Calculated properties

Hf₂ZrPt₄Sb₄ (I4̄2m, no. 121), O atom occupying a Sb lattice site, 4c site (0, 0.5, 0); r2SCAN with HSE06 band edges (remark: further charges may be stable); zero phonon line (electron capture at charge 0) 0.79 eV; relaxation energy (electron capture at charge 0) 0.05 eV; emission peak if radiative (electron capture at charge 0) 0.74 eV; emission width at 300 K (electron capture at charge 0) 0.11 eV